First-principles data

When Ni4SrO8 in No. 166 (start: r²SCAN+U) is calculated with G0W0@r2SCAN+U with spin-orbit coupling, the exchange splitting of the conduction band minimum from G0W0 on top of r2SCAN+U including spin-orbit coupling is 0.00 eV.